Calculated properties

With GGA-PBEsol, we obtain for Cd2Hg2S2SeTe (space group P1, No. 1) an energy relative to the R3m ordering of -6.876 meV per atom.